[phonons alone in PBEsol, at 300 K] orthorhombic ScPtZn (space group Cmcm): mean free path of electrons at 300 K = 9.8 nm